Simulation summary

amorphous Si59C30H11 at 2.535 g/cm³ was studied in r²SCAN+rVV10 (remark: a learned potential made the glass; this method failed its lab check; its conductivities tend to be low), where its Allen-Feldman thermal conductivity at 100 K equals 0.397 W/m·K, its Allen-Feldman thermal conductivity at 150 K equals 0.581 W/m·K, its Allen-Feldman thermal conductivity at 200 K equals 0.702 W/m·K, its Allen-Feldman thermal conductivity at 250 K equals 0.780 W/m·K, its Allen-Feldman thermal conductivity at 400 K equals 0.895 W/m·K and its Allen-Feldman thermal conductivity at 500 K equals 0.929 W/m·K.
Within r²SCAN+rVV10, amorphous Si20Te50S30 (remark: a learned potential made the glass; this method failed its lab check; its conductivities tend to be low) is found to have an Allen-Feldman thermal conductivity at 100 K of 0.111 W/m·K, an Allen-Feldman thermal conductivity at 150 K of 0.118 W/m·K, an Allen-Feldman thermal conductivity at 200 K of 0.122 W/m·K, an Allen-Feldman thermal conductivity at 250 K of 0.125 W/m·K, an Allen-Feldman thermal conductivity at 400 K of 0.129 W/m·K and an Allen-Feldman thermal conductivity at 500 K of 0.130 W/m·K.